formula	symmetry	theory	result
Pr2Cu2O5	Pbam	DFT-r2SCAN	elastic constant (C44) 62.0 GPa; elastic constant (C55) 82.7 GPa; elastic constant (C66) 80.2 GPa
PdGeSb	P21/c	DFT-r2SCAN	elastic constant (C44) 75.3 GPa; elastic constant (C55) 70.8 GPa; elastic constant (C66) 21.6 GPa; elastic constant (C15) 6.0 GPa; elastic constant (C25) -1.1 GPa; elastic constant (C35) -3.9 GPa
Tl2MnInO6	P1	DFT-r2SCAN	elastic constant (C24) 20.0 GPa; elastic constant (C25) -11.5 GPa; elastic constant (C26) 9.8 GPa; elastic constant (C34) 14.5 GPa; elastic constant (C35) -5.8 GPa; elastic constant (C36) -0.7 GPa
BaB4O6F2	Cc	DFT-r2SCAN	elastic constant (C46) -0.3 GPa